DFT results

Formula; Space group; Method; Density [g/cm³]; Energy above competing phases [meV/atom]; Cohesive energy [eV/atom]
TiNH; F-43m, no. 216; r2SCAN+rVV10; 4.16; 316; 5.05